Calculated properties

r2SCAN meta-GGA gives the (121) surface of YAlGeO5 (Pbam) an E_surf of 1.5 J/m².
r2SCAN meta-GGA predicts that TiGeF6 (Cc) has a formation enthalpy of -3.1 eV/atom.
r2SCAN + SOC predicts that Fe3MnMo2 (#194) has a magneto-crystalline anisotropy energy density K_MCA of -3.43 MJ/m³ and a spin-only saturation magnetization μ₀M_s of 0.51 T.
r2SCAN+U predicts that Fe2OCl2 (#70) has an EFG tensor eigenvalue Vzz for Cl of -11.1 ×10²¹ V/m², a Cl quadrupolar asymmetry parameter ηQ of 0.43, a modulus of the chlorine nuclear quadrupole coupling e²Qq/h of 21.9 MHz and a max. NQR freq. (Cl) of 11.3 MHz.
r2SCAN+U gives post-spinel manganomanganic oxide (temperature: 300 K) a phonon thermal conductivity in the a direction inside one 100 nm grain of 3.9 W/m·K, a κL along b in a single 100 nm grain of 2.9 W/m·K and a κL ∥ c (within one 100 nm grain) of 3.5 W/m·K.
r2SCAN+U gives Ti11SrO20 (#2) an E above hull of 4 meV atom⁻¹ and a calculated density of 4.34 g/cm³.
r2SCAN+rVV10 with HSE06 band edges predicts that a Zn-on-Se antisite defect in ordered Mg0.5Zn0.5Se (#31) (2a position (0, 0.43, 0.13), optimal growth conditions for forming this defect) has a formation energy in the +2 charge state with the Fermi level at the valence band maximum of -0.15 eV, a formation energy in the +1 charge state with the Fermi level at the valence band maximum of 1.25 eV, a formation energy in the 0 charge state with the Fermi level at the valence band maximum of 3.09 eV, a formation energy in the -1 charge state with the Fermi level at the valence band maximum of 5.51 eV and a formation energy in the -2 charge state with the Fermi level at the valence band maximum of 8.57 eV.
GGA-PBEsol predicts that BeKSb (#187) (remark: doubtful) has a direction-averaged optical dielectric constant of 7.870, a Tr(κL)/3 at 300 K of 7.685 W/m·K, a lattice thermal conductivity perpendicular to the c axis at 300 K of 10.62 W/m·K, a κL,c(300 K) of 1.816 W/m·K, an average κL at 300 K (isotopically pure) of 7.798 W/m·K and a static refractive index n(0) averaged over directions of 2.805.
r2SCAN+rVV10 gives RuBi3O7 (#20) a calculated density of 9.01 g/cm³, a decomposition energy ΔEd (compound minus competing phases) of 14 meV atom⁻¹ and an energy of cohesion of 4.41 eV/atom.
r2SCAN+rVV10 predicts that Te2O3F2 (01-1) (#2) (outermost layer O, subsurface TeF, from the bulk band edges) has an E_vac − E_CBM of 3.2 eV.
GGA-PBEsol predicts that W2Ti (Cmmm) (on the lattice of W2Mo) has a DOS within ~0.2 eV of EF of 1.079 states/eV per atom, a Drude plasma energy ħω_p averaged over directions of 6.716 eV and a ρ × λ (directional average) of 5.966 10⁻¹⁶ Ω m².
HSE06 hybrid DFT predicts that a N interstitial in amorphous LaAlO3 (site-averaged) (remark: this method failed its lab check; a learned potential made the glass) has an ε(+/0) − Ev of 2.22 eV, an Ec − ε(+/0) of 3.04 eV, an ε(0/−) − Ev of 2.69 eV, an Ec − ε(0/−) of 2.58 eV, an ε(−/2−) − Ev of 3.44 eV and an Ec − ε(−/2−) of 1.82 eV.
r2SCAN+U+rVV10 predicts that MnMgRb2Cl6 (#166) has a spacing between the uppermost valence band and the next one of like spin of 0.07 eV.
r2SCAN+rVV10 gives TiPu3Tl3S8 (#166) an atomic volume of 27 Å³ per atom.
r2SCAN meta-GGA gives titanium tin carbide MAX phase a plasma frequency of 4.6 eV, a vF,rms of 0.54 ×10⁶ m/s, a ħω_ln of 29 meV, an Allen–Dynes root-mean-square phonon frequency ω2 of 38 meV, a λ⟨ω²⟩ of 390 meV² and an energy below which phonons contribute 50% of the EPC constant λ of 30 meV.
r2SCAN+rVV10 predicts that a rhombohedral Sb (0001)/rhombohedral KHoS2 (10-11) stack has a minimum interfacial distance of 3.24 Å and an interfacial dipole of 1.09 eV.